* ordered YTiSi0.5Ge0.5 (Imma): vdW-DF3-opt1 near-Fermi-level density of states (DOS, window half-width ≈ 0.4 eV) 1.082 states/eV per atom, mixing enthalpy with respect to P4/nmm YTiGe and P4/nmm YTiSi 0.038 meV per atom
* ordered ScTe0.5Se0.5 (R3m): DFT (r2SCAN) near-Fermi-level density of states (DOS, window half-width ≈ 0.4 eV) 0.450 states/eV per atom
* InZrHfN (P2/m), superlattice with 1/1 periodicity: DFT (r2SCAN) near-Fermi-level density of states (DOS, window half-width ≈ 0.4 eV) 0.381 states/eV per atom
* Pt3CoSi8 (Pm-3m): HISS near-Fermi-level density of states (DOS, window half-width ≈ 0.4 eV) 0.115 states/eV per atom, Γ-point frequency of the computational cell's topmost phonon branch 452.2 1/cm, mixing enthalpy with respect to Fm-3m CoSi2 and Fm-3m PtSi2 -19.02 meV per atom
* Al6Ni5 (Immm): hybrid DFT (HSE06) near-Fermi-level density of states (DOS, window half-width ≈ 0.4 eV) 0.303 states/eV per atom
* CoNiAl (I41md), Ge substituting for Al (next to 2 Al, 6 Co and 4 Ni), 12.5% Ge: optB88-vdW near-Fermi-level density of states (DOS, window half-width ≈ 0.4 eV) 1.150 states/eV per atom, degree of spin polarisation around EF -38.85 %, net spin magnetic moment per cell 7.482 μ_B, maximum site-projected spin moment 1.019 μ_B
* CuIr2Sc4Mg (R-3m), neutral copper on the magnesium site, 32 atoms per supercell: r²SCAN+SOC near-Fermi-level density of states (DOS, window half-width ≈ 0.4 eV) 0.587 states/eV per atom
* Nb2Ta3TiC3 (P3m1), neutral niobium on the tantalum site (site 3 of 3), 36 atoms per supercell: hybrid DFT (HSE06) near-Fermi-level density of states (DOS, window half-width ≈ 0.4 eV) 0.337 states/eV per atom
* In2Ni3Co (Cm): hybrid DFT (HSE06) near-Fermi-level density of states (DOS, window half-width ≈ 0.4 eV) 0.284 states/eV per atom, degree of spin polarisation around EF -6.62 %, maximum site-projected spin moment 1.882 μ_B
* In4Ni8Ti2ScZr (I4/mmm): mBEEF near-Fermi-level density of states (DOS, window half-width ≈ 0.4 eV) 0.687 states/eV per atom
* AlLa2Ge (C2): DFT (r2SCAN) near-Fermi-level density of states (DOS, window half-width ≈ 0.4 eV) 0.797 states/eV per atom, Γ-point frequency of the computational cell's topmost phonon branch 267.6 1/cm
* La3Te2S (C2/m): r²SCAN+rVV10 near-Fermi-level density of states (DOS, window half-width ≈ 0.4 eV) 0.623 states/eV per atom
* TiO3 (R-3m): DFT (r2SCAN) (remark: doubtful) near-Fermi-level density of states (DOS, window half-width ≈ 0.4 eV) 0.419 states/eV per atom, maximum site-projected spin moment 0.719 μ_B
* Nb3Te4 (P63/m), Sc substituting for Nb, 5.56% Sc: r²SCAN+SOC near-Fermi-level density of states (DOS, window half-width ≈ 0.4 eV) 0.397 states/eV per atom
* PtNiMg4S8 (C2/m), under uniaxial strain of +1.6% in the [100] direction, other dimensions fixed: DFT (r2SCAN) (remark: doubtful: the average over energy may be far from the value at the Fermi level itself, and can even change the other way) near-Fermi-level density of states (DOS, window half-width ≈ 0.4 eV) 0.322 states/eV per atom
* ordered FeAl1.5Ga0.5 (Fd-3m), in the Fe2Al3Si lattice: BEEF-vdW near-Fermi-level density of states (DOS, window half-width ≈ 0.4 eV) 0.679 states/eV per atom
* Zr3S2Se2Te2 (C2/m): HSE06+D3(BJ) near-Fermi-level density of states (DOS, window half-width ≈ 0.4 eV) 0.140 states/eV per atom
* SrCu7O12 (Im-3), neutral Cu vacancy (4-fold site), 40-atom cell: DFT (r2SCAN) near-Fermi-level density of states (DOS, window half-width ≈ 0.4 eV) 0.546 states/eV per atom
* Sc2FeSiSn (C2/m): DFT (PBEsol) near-Fermi-level density of states (DOS, window half-width ≈ 0.4 eV) 0.681 states/eV per atom
* InPt4La (F-43m): hybrid DFT (HSE06) near-Fermi-level density of states (DOS, window half-width ≈ 0.4 eV) 0.358 states/eV per atom
* Al7Zr4B (P-6m2): r²SCAN+D3(BJ)-ATM near-Fermi-level density of states (DOS, window half-width ≈ 0.4 eV) 0.324 states/eV per atom
* ordered MoReS2.5Te1.5 (Pm): DFT (r2SCAN) near-Fermi-level density of states (DOS, window half-width ≈ 0.4 eV) 0.398 states/eV per atom
* NiTi2ZrSi4 (Pm), neutral missing zirconium atom, 32 atoms per supercell: vdW-DF2 near-Fermi-level density of states (DOS, window half-width ≈ 0.4 eV) 0.592 states/eV per atom
* Ni2Pt4CoMnFe4 (P4mm): DFT (r2SCAN) near-Fermi-level density of states (DOS, window half-width ≈ 0.4 eV) 0.695 states/eV per atom, degree of spin polarisation around EF -58.71 %, maximum site-projected spin moment 3.853 μ_B